First-principles data

| Formula | Method | Remark | Result |
|---|---|---|---|
| antimonene/In2Se3-up vdW heterojunction | r²SCAN+rVV10 with HSE06 band edges | unreliable, as it has next to no gap | conduction band lineup (antimonene measured from In2Se3-up) 1.39 eV |
| phosphorene/WSTe vdW heterojunction | r²SCAN+rVV10 with HSE06 band edges | - | conduction band lineup (phosphorene measured from WSTe) -0.788 eV |
| ZnPS3/ZrSSe vdW heterojunction | r²SCAN+rVV10 with HSE06 band edges | - | conduction band lineup (ZnPS3 measured from ZrSSe) 1.606 eV |
| ZrNCl/TiNBr vdW heterojunction | r²SCAN+rVV10 with HSE06 band edges | - | conduction band lineup (ZrNCl measured from TiNBr) 0.831 eV |
| W0.75Mo0.25Te2/MoTe2 vdW heterojunction | r²SCAN+rVV10 with HSE06 band edges | - | conduction band lineup (W0.75Mo0.25Te2 measured from MoTe2) 0.125 eV |
| BN/PtTeS vdW heterojunction | r²SCAN+rVV10 with HSE06 band edges | - | conduction band lineup (BN measured from PtTeS) 4.20 eV |
| MoSeS/MoTe2 vdW heterojunction | r²SCAN+rVV10 with HSE06 band edges | - | conduction band lineup (MoSeS measured from MoTe2) -0.571 eV |
| ZrNI/GeBi2Te4 vdW heterojunction | r²SCAN+rVV10 with HSE06 band edges | - | conduction band lineup (ZrNI measured from GeBi2Te4) 0.438 eV |
| WSe2/HfNI vdW heterojunction | r²SCAN+rVV10 with HSE06 band edges | - | conduction band lineup (WSe2 measured from HfNI) 0.349 eV |
| W0.75Mo0.25Se2/HfSSe vdW heterojunction | r²SCAN+rVV10 with HSE06 band edges | - | conduction band lineup (W0.75Mo0.25Se2 measured from HfSSe) 1.14 eV |
| SbI3/In2Se3-tet vdW heterojunction | r²SCAN+rVV10 with HSE06 band edges | - | conduction band lineup (SbI3 measured from In2Se3-tet) -0.034 eV |
| Mo0.5W0.5Te2 on WSe2 | r²SCAN+rVV10 with HSE06 band edges | - | conduction band lineup (Mo0.5W0.5Te2 measured from WSe2) -0.151 eV |
| BiOCl/MoSe2 vdW heterojunction | r²SCAN+rVV10 with HSE06 band edges | - | conduction band lineup (BiOCl measured from MoSe2) -0.841 eV |
| CdCl2 on BiITe | r²SCAN+rVV10 with HSE06 band edges | - | conduction band lineup (CdCl2 measured from BiITe) 1.07 eV |
| WSeS on PdSe2 | r²SCAN+rVV10 with HSE06 band edges | - | conduction band lineup (WSeS measured from PdSe2) -0.278 eV |
| ZrNI/SnS vdW heterojunction | r²SCAN+rVV10 with HSE06 band edges | - | conduction band lineup (ZrNI measured from SnS) -1.30 eV |
| phosphorene/MoS2 vdW heterojunction | r²SCAN+rVV10 with HSE06 band edges | - | conduction band lineup (phosphorene measured from MoS2) 0.301 eV |
| In2Se3-down on GaS | r²SCAN+rVV10 with HSE06 band edges | - | conduction band lineup (In2Se3-down measured from GaS) -0.460 eV |
| ZrS2/ZrSeS vdW heterojunction | r²SCAN+rVV10 with HSE06 band edges | - | conduction band lineup (ZrS2 measured from ZrSeS) -0.138 eV |
| antimonene on WS2 | r²SCAN+rVV10 with HSE06 band edges | - | conduction band lineup (antimonene measured from WS2) 0.373 eV |
| PtSeS/W0.5Mo0.5Te2 vdW heterojunction | r²SCAN+rVV10 with HSE06 band edges | - | conduction band lineup (PtSeS measured from W0.5Mo0.5Te2) -0.823 eV |
| PtS2/PtSe2 vdW heterojunction | r²SCAN+rVV10 with HSE06 band edges | - | conduction band lineup (PtS2 measured from PtSe2) -0.110 eV |
| W0.25Mo0.75S2/PtTe2 vdW heterojunction | r²SCAN+rVV10 with HSE06 band edges | - | conduction band lineup (W0.25Mo0.75S2 measured from PtTe2) -0.0837 eV |
| MgCl2/PtO2 vdW heterojunction | r²SCAN+rVV10 with HSE06 band edges | - | conduction band lineup (MgCl2 measured from PtO2) 3.09 eV |
| PbFI/ZrSeS vdW heterojunction | r²SCAN+rVV10 with HSE06 band edges | - | conduction band lineup (PbFI measured from ZrSeS) 0.666 eV |
| InOCl/SiH vdW heterojunction | r²SCAN+rVV10 with HSE06 band edges | - | conduction band lineup (InOCl measured from SiH) -1.83 eV |